Calculated properties

Q: What does r2SCAN+U give for NiCr2V3(PO4)6 (P1)?
A: The dE_g/dP is -6.7 meV/GPa, the computed change in band gap per unit volumetric strain is 1.05 eV, the computed change in the smallest direct energy gap per unit volumetric strain is 1.07 eV, the d ln μ/d ln V of the magnetic moment μ is 0.29 and the B is 156 GPa.

Task: estimate the r2SCAN result for orthorhombic SrCu2O3 (Cmmm).
Answer: dE_g/dP 1.8 meV/GPa, computed change in band gap per unit volumetric strain -0.16 eV, computed change in the smallest direct energy gap per unit volumetric strain -0.39 eV, d ln μ/d ln V of the magnetic moment μ 0.08 and B 89.6 GPa

Q: What does r2SCAN give for tetragonal Mg2Zn3SeS4 (I-4m2)?
A: The dE_g/dP is 65.0 meV/GPa, the computed change in band gap per unit volumetric strain is -4.39 eV, the computed change in the smallest direct energy gap per unit volumetric strain is -4.39 eV and the B is 67.6 GPa.

Task: estimate the r2SCAN+rVV10 result for YAgTeSe (P21).
Answer: dE_g/dP -24.9 meV/GPa, computed change in band gap per unit volumetric strain 1.35 eV, computed change in the smallest direct energy gap per unit volumetric strain 1.34 eV and B 54.2 GPa

Q: What does r2SCAN+rVV10 give for HgCd4Se5 (R3m)?
A: The dE_g/dP is 32.9 meV/GPa, the computed change in band gap per unit volumetric strain is -1.78 eV, the computed change in the smallest direct energy gap per unit volumetric strain is -1.78 eV and the B is 53.9 GPa.

Q: What does r2SCAN give for triclinic RbHIF7 (P-1)?
A: The dE_g/dP is -21.8 meV/GPa, the computed change in band gap per unit volumetric strain is 0.37 eV, the computed change in the smallest direct energy gap per unit volumetric strain is 0.25 eV and the B is 16.9 GPa.

Q: What does r2SCAN give for ScRhF6 (R-3)?
A: The dE_g/dP is 28.7 meV/GPa, the computed change in band gap per unit volumetric strain is -0.65 eV, the computed change in the smallest direct energy gap per unit volumetric strain is -1.23 eV and the B is 22.5 GPa.

Q: What does r2SCAN+rVV10 give for AgBiTeSe (P63mc)?
A: The dE_g/dP is 25.4 meV/GPa, the computed change in band gap per unit volumetric strain is -1.38 eV, the computed change in the smallest direct energy gap per unit volumetric strain is -1.38 eV and the B is 54.2 GPa.